Calculated properties

Formula	Space group	Method	Hydrostatic piezoelectric strain constant [pC/N]	Lowest eigenvalue of the piezoelectric strain tensor d$_{3jk}$ (field along polar axis 3) [pC/N]	Maximum shear piezoelectric coefficient [pC/N]	Maximum thickness-shear electromechanical coupling coefficient k² [%]
wurtzite CuCl	P63mc	r²SCAN	1.9	-9.3	28.3	13.8